DFT-r2SCAN predicts that Zr4Zn3Al in P4/mmm, #123 has a formation energy of -0.34 eV/atom.
DFT-HSE06 gives HgZn3S3Se in P3m1, #156 a formation energy of -0.75 eV/atom.
r2SCAN+rVV10 gives KCaPrCl6 in P-31c, #163 a formation energy of -2.63 eV/atom.
DFT-HSE06 predicts that WNi7 in P-6m2 (remark: doubtful: it includes the strain energy of another functional's geometry) has a formation energy of 0.18 eV/atom.
DFT-PBEsol predicts that LiAg3C4N4S4 in P1, #1 has a formation energy of 0.11 eV/atom.
HSEsol predicts that B1 zirconium carbide has a formation energy of -1.01 eV/atom. Measurements on ZrC (Fm-3m) find a formation enthalpy of -202.1 kJ/mol (cubic, NaCl-type).
DFT-r2SCAN gives CePuIr2P2 in P-3m1, #164 a formation energy of -1.23 eV/atom.
DFT-r2SCAN predicts that Mg3Ni2IrIn3 in P-62m, #189 has a formation energy of -0.19 eV/atom.
HSEsol gives Y3CuSiS7 in P63 a formation energy of -1.78 eV/atom.
DFT-r2SCAN predicts that ordered CdS0.2Te0.8 in I-4m2, #119 has a formation energy of -0.59 eV/atom.
DFT-HSE06 predicts that hexagonal Mn3Ge has a formation energy of -0.08 eV/atom.
DFT-r2SCAN predicts that Rb2PtF4 in P4/mmm, #123 has a formation energy of -2.31 eV/atom.
BLYP predicts that La2PdZnSb2O2 in P-4m2 (remark: doubtful: it includes the strain energy of another functional's geometry) has a formation energy of -1.87 eV/atom.
rev-vdW-DF2 gives NbS2Cl2 in C2/m, #12 a formation energy of -1.18 eV/atom.
DFT-r2SCAN gives filled skutterudite CaRu4Sb12 a formation energy of -0.33 eV/atom.
PET-OMat-S (machine-learned potential) predicts that PbZn4S5 in I-4m2, #119 has a formation energy of -0.68 eV/atom.
DFT-r2SCAN predicts that PbSnSe2 in R-3m, #166 has a formation energy of -0.54 eV/atom.
r2SCAN+rVV10 gives La2Y4Sb3N2 in I4/mmm, #139 a formation energy of -1.48 eV/atom.
DFT-PBEsol predicts that Ni2Si3Ge in Pn-3m has a formation energy of -0.37 eV/atom.
DFT-r2SCAN gives AuYO2 in R-3m (remark: doubtful: it includes the strain energy of another functional's geometry) a formation energy of -2.49 eV/atom.
DFT (LDA) predicts that BaZnSnSi2 in I-4m2, #119 (remark: doubtful: it includes the strain energy of another functional's geometry) has a formation energy of -0.19 eV/atom.
r2SCAN+rVV10 predicts that C16H28Cl2N4NiO8 in P-1 has a formation energy of -0.16 eV/atom.
DFT-r2SCAN gives Zr6GaBi in Pm-3, #200 a formation energy of -0.28 eV/atom.
RPA@r2SCAN gives NaSrAlF6 in P312 a formation energy of -3.79 eV/atom.